{"compound": "MgSiSb2", "space_group": "P3m1", "method": "PBEsol", "unit cell volume (Z = 1) [Å³]": 121.5, "volume per atom [Å³]": 30.39}